Computed values

According to PBEsol+DMFT, NiIn2 [Fm-3m] (+2% biaxial strain in the (001) plane, other dimensions held) has a maximum dynamically screened moment of a d shell in the paramagnetic state of 0.044 μB, a largest instantaneous d-shell moment m_inst of 0.954 μB and a ratio of the quasiparticle effective mass to the band mass of 1.165.
According to PBEsol+DMFT, MoZrGe [Pnma, no. 62] has a maximum dynamically screened moment of a d shell in the paramagnetic state of 0.099 μB, a largest instantaneous d-shell moment m_inst of 1.739 μB and a ratio of the quasiparticle effective mass to the band mass of 1.063.
According to PBEsol+DMFT, Al5Co4Ta [P4/mmm, no. 123] has a maximum dynamically screened moment of a d shell in the paramagnetic state of 0.183 μB, a largest instantaneous d-shell moment m_inst of 1.324 μB and a ratio of the quasiparticle effective mass to the band mass of 1.336.
At the PBEsol+DMFT level, VPd3 [P63/mmc] shows a maximum dynamically screened moment of a d shell in the paramagnetic state of 1.402 μB, a largest instantaneous d-shell moment m_inst of 2.320 μB and a ratio of the quasiparticle effective mass to the band mass of 2.195.
At the PBEsol+DMFT level, VWS4 [Cm, no. 8] (at the lattice parameters of WMoS4) shows a maximum dynamically screened moment of a d shell in the paramagnetic state of 0.292 μB, a largest instantaneous d-shell moment m_inst of 1.799 μB and a ratio of the quasiparticle effective mass to the band mass of 1.220.
According to PBEsol+DMFT, MnNiCa3O6 [R-3c, no. 167] ((11-20) plane strained biaxially by -3.6%, remaining dimensions unchanged) (remark: not the ground state) has a maximum dynamically screened moment of a d shell in the paramagnetic state of 2.894 μB and a largest instantaneous d-shell moment m_inst of 3.093 μB.
According to PBEsol+DMFT, neutral interstitial N in Fe3LaGe2 [P63/mmc, no. 194] (periodic cell with 36 atoms) has a maximum dynamically screened moment of a d shell in the paramagnetic state of 2.523 μB and a largest instantaneous d-shell moment m_inst of 2.740 μB.
At the PBEsol+DMFT level, CrCuTe2 [R-3m, no. 166] shows a maximum dynamically screened moment of a d shell in the paramagnetic state of 3.311 μB and a largest instantaneous d-shell moment m_inst of 3.526 μB.